DFT results

r2SCAN+rVV10 run on Rb3SeS4 in No. 5 finished: unit cell volume (32 atoms) = 953.9 Å³
DFT-r2SCAN run on rubidium carbide Rb2C9 in No. 191 finished: unit cell volume = 278.7 Å³, number of formula units Z = 2
DFT-r2SCAN run on B2 LaTe finished: volume of the conventional unit cell (Z = 1) = 61.37 Å³
DFT-r2SCAN run on Ga5P4Sb in No. 8 finished: cell volume = 435.0 Å³, number of formula units Z = 2
rSCAN run on rutile (TiO2) finished: unit-cell volume (6 atoms) = 62.43 Å³
rMS-RPBEl run on Hf-Zr-Hg compound HfZr4Hg in No. 123 finished: volume of the conventional unit cell (Z = 1) = 134.5 Å³
MACE-MPA-0 (machine-learned potential) run on TlAsGe2N4 in No. 82 finished: unit cell volume (16 atoms) = 229.0 Å³
DFT-r2SCAN run on InGa4As4Sb in Cm finished: unit cell volume = 500.7 Å³, number of atoms in the cell = 20, volume per atom = 25.03 Å³
DFT-r2SCAN run on Ca2TiGeO6 in No. 14 finished: volume of the conventional unit cell = 214.8 Å³, number of formula units Z = 2, volume per atom = 10.74 Å³
DFT-HSE06 run on layered LiCrO2 finished: volume of the unit cell (hexagonal axes, Z = 3) = 104.0 Å³, volume per atom = 8.670 Å³
PET-OMAD-S (machine-learned potential) run on V-Nb-Mo compound VNb2Mo5 in No. 139 finished: unit cell volume = 248.2 Å³, number of formula units Z = 2
DFT-PBE run on CaAlTaO5 in C2/c finished: unit cell volume = 415.7 Å³, number of formula units Z = 4
r2SCAN+rVV10 run on sodium mercury fluoride Na2HgF4 in No. 227 finished: conventional cell volume = 822.1 Å³, number of formula units Z = 8
CHGNet 0.3.0 (machine-learned potential) run on dhcp Al in P63/mmc finished: volume of the unit cell = 66.34 Å³, number of atoms in the cell = 4
DFT-HSE06 run on bismuth zirconium oxide Bi6ZrO12 in No. 148 finished: unit-cell volume (hexagonal axes, 57 atoms) = 874.9 Å³
DFT-PBEsol run on hafnium niobium nitride HfNb4N3 in No. 139 finished: volume of the unit cell (16 atoms) = 202.4 Å³
DFT-r2SCAN run on TiNi9Ge2 in P4/mmm finished: volume of the conventional unit cell (12 atoms) = 133.7 Å³, volume per atom = 11.14 Å³
r2SCAN+rVV10 run on ordered Cs0.5Li0.5BeI1.5Br0.5Cl in No. 5 finished: unit-cell volume (40 atoms) = 1295 Å³, volume per atom = 32.38 Å³
r2SCAN+D4 run on Ge8SbTe in No. 36 finished: conventional cell volume = 2080 Å³, number of atoms in the cell = 80, volume per atom = 26.00 Å³
MACE-MPA-0 (machine-learned potential) run on Cs2MnS2 in Ibam (remark: not the ground state) finished: unit cell volume (20 atoms) = 683.2 Å³, volume per atom = 34.16 Å³
r2SCAN+rVV10 run on α-NaSbS2 finished: unit cell volume = 377.9 Å³, number of atoms in the cell = 16
PET-OMat-S (machine-learned potential) run on Hf2CoNi2PtSi4 in Cm finished: unit-cell volume (20 atoms) = 282.1 Å³
DFT-HSE06 run on AgCuZnGeTe4 in No. 82 finished: unit cell volume (16 atoms) = 465.3 Å³, volume per atom = 29.08 Å³
DFT-r2SCAN run on La3CoGe3 in Imm2 finished: cell volume V = 347.5 Å³, number of atoms in the cell = 14